orthorhombic Ca₂PtP [Amm2, orthorhombic]; r²SCAN; platinum 5d occupation number per atom: 9.3; normalized first moment of the occupied Pt 5d projected density of states about E_F: -3.60 eV; phosphorus 3p occupation number per atom: 4.5; normalized first moment of the occupied P 3p projected density of states about E_F: -3.51 eV
monoclinic Ba₃Mn₂NbO₉ [C2/m, monoclinic]; r2SCAN+U; barium 5p occupation number per atom: 5.9; band center ε_5p − E_VBM of occupied Ba states: -10.64 eV; manganese 3d occupation number per atom: 4.9; band center ε_3d − E_VBM of occupied Mn states: -4.10 eV; niobium 4d occupation number per atom: 2.6; band center ε_4d − E_VBM of occupied Nb states: -4.20 eV
tetragonal LaPd₂SnAs [P4/nmm, tetragonal]; r²SCAN; tin 5s occupation number per atom: 1.4; normalized first moment of the occupied Sn 5s projected density of states about E_F: -7.68 eV; tin 5p occupation number per atom: 2.8; normalized first moment of the occupied Sn 5p projected density of states about E_F: -2.67 eV; arsenic 4s occupation number per atom: 1.6; normalized first moment of the occupied As 4s projected density of states about E_F: -11.21 eV
orthorhombic BaAg₃Ga₂ [Cmcm, orthorhombic]; r²SCAN; gallium 4p occupation number per atom: 2.7; normalized first moment of the occupied Ga 4p projected density of states about E_F: -2.98 eV
tetragonal LaPt₃Ge [P4mm, tetragonal]; r²SCAN; lanthanum 5d occupation number per atom: 2.0; normalized first moment of the occupied La 5d projected density of states about E_F: -3.36 eV; lanthanum 4f occupation number per atom: 0.2; normalized first moment of the occupied La 4f projected density of states about E_F: -2.48 eV; platinum 5d occupation number per atom: 9.0; normalized first moment of the occupied Pt 5d projected density of states about E_F: -3.60 eV
monoclinic Li₂PbSiSe₃S [Cm, monoclinic]; r²SCAN; lead 6s occupation number per atom: 1.9; band center ε_6s − E_VBM of occupied Pb states: -7.28 eV; lead 6p occupation number per atom: 1.5; silicon 3p occupation number per atom: 2.3; selenium 4p occupation number per atom: 4.8; band center ε_4p − E_VBM of occupied Se states: -1.95 eV
orthorhombic HfVIr [Imma, orthorhombic]; r²SCAN; hafnium 5d occupation number per atom: 3.1; normalized first moment of the occupied Hf 5d projected density of states about E_F: -2.51 eV; vanadium 3d occupation number per atom: 3.9; normalized first moment of the occupied V 3d projected density of states about E_F: -1.96 eV; iridium 5d occupation number per atom: 7.9; normalized first moment of the occupied Ir 5d projected density of states about E_F: -3.79 eV
monoclinic SrGeV₂O₈ [C2/m, monoclinic]; r²SCAN; germanium 4s occupation number per atom: 0.5; band center ε_4s − E_VBM of occupied Ge states: -7.48 eV; germanium 4p occupation number per atom: 0.9; band center ε_4p − E_VBM of occupied Ge states: -4.82 eV; vanadium 3d occupation number per atom: 2.9; band center ε_3d − E_VBM of occupied V states: -3.05 eV
monoclinic Rb₄TlO₃ [Cc, monoclinic]; r2SCAN+rVV10; rubidium 4p occupation number per atom: 5.9; band center ε_4p − E_VBM of occupied Rb states: -11.20 eV; thallium 6s occupation number per atom: 1.2; band center ε_6s − E_VBM of occupied Tl states: -5.19 eV; thallium 6p occupation number per atom: 1.1; band center ε_6p − E_VBM of occupied Tl states: -1.93 eV
rhombohedral TlAcTe₂ [R3̄m, rhombohedral]; r2SCAN+rVV10; thallium 6s occupation number per atom: 1.9; band center ε_6s − E_VBM of occupied Tl states: -4.69 eV; thallium 6p occupation number per atom: 1.0; actinium 6d occupation number per atom: 1.8; actinium 5f occupation number per atom: 0.4; band center ε_5f − E_VBM of occupied Ac states: -2.79 eV
RhO2 [P42/mnm]; r²SCAN; rhodium 4d occupation number per atom: 6.9; normalized first moment of the occupied Rh 4d projected density of states about E_F: -3.61 eV; oxygen 2p occupation number per atom: 4.8; normalized first moment of the occupied O 2p projected density of states about E_F: -4.52 eV
tetragonal Mg₆MnCrO₈ [P4/mmm, tetragonal]; r2SCAN+U; manganese 3d occupation number per atom: 5.2; normalized first moment of the occupied Mn 3d projected density of states about E_F: -5.91 eV; chromium 3d occupation number per atom: 4.5; normalized first moment of the occupied Cr 3d projected density of states about E_F: -3.66 eV; oxygen 2p occupation number per atom: 5.4; normalized first moment of the occupied O 2p projected density of states about E_F: -7.24 eV